## cubic Br6Cs2RbY (Fm-3m, No. 225)
r2SCAN+rVV10 results
conventional cell volume (Z = 4): 1672 Å³

## cubic Li2PdSn (Fm-3m, No. 225)
r2SCAN+rVV10 results
conventional cell volume (16 atoms): 239.0 Å³

## MgZnSSe (P63mc)
HSE results
conventional cell volume: 183.3 Å³
number of formula units Z: 2
volume per atom: 22.91 Å³

## cubic BaGeSr (F-43m, No. 216)
PET-OMat-S (machine-learned potential) results
conventional cell volume (Z = 4): 491.6 Å³

## bct In
GGA-PBE results
conventional cell volume (2 atoms): 55.03 Å³

## trigonal Ag2BaS2 (P-3m1, No. 164)
SevenNet-l3i5 (machine-learned potential) results
conventional cell volume (Z = 1): 123.5 Å³

## tetragonal N4Ti4Zr (I4/m, No. 87)
r²SCAN results
conventional cell volume (Z = 2): 199.0 Å³

## tetragonal Bi4Pt4Ti3 (I-42m, No. 121)
GGA-PBEsol results
conventional cell volume: 494.0 Å³
number of atoms in the cell: 22

## trigonal Hg3Mg3S5Te (P3m1, No. 156)
GGA-PBEsol results
conventional cell volume: 303.6 Å³
number of atoms in the cell: 12
volume per atom: 25.30 Å³

## tetragonal Ag2CuSn (I-4m2, No. 119)
rVV10 results
conventional cell volume (8 atoms): 147.1 Å³
volume per atom: 18.39 Å³

## orthorhombic Ni3PSr4 (Pmm2, No. 25)
GGA-PBEsol results
conventional cell volume: 198.1 Å³
number of formula units Z: 1

## trigonal GeLaNbO6 (P-31c, No. 163)
TM results
conventional cell volume (Z = 2): 238.5 Å³
volume per atom: 13.25 Å³